1. ordered CdSe0.8Te0.2 [R3m, No. 160]: SevenNet-0 (machine-learned potential) elastic stiffness c44 10.33 GPa, VRH Poisson's ratio 0.371, speed of sound (longitudinal, polycrystalline) 3.266 km/s, transverse sound velocity vt of the polycrystalline aggregate 1.479 km/s, Debye temperature (elastic) 157.8 K
2. Nb4VCu5 [P4/mmm]: SevenNet-l3i5 (machine-learned potential) elastic stiffness c44 102.0 GPa, VRH Poisson's ratio 0.371, speed of sound (longitudinal, polycrystalline) 5.120 km/s, transverse sound velocity vt of the polycrystalline aggregate 2.318 km/s, Debye temperature (elastic) 318.6 K
3. ZnGa2GeO6 [P-3m1, No. 164]: DFT-LDA elastic stiffness c44 31.34 GPa, VRH Poisson's ratio 0.293
4. Fe6ZnGe [P4/mmm, No. 123]: PET-OMat-S (machine-learned potential) elastic stiffness c44 105.7 GPa, VRH Poisson's ratio 0.322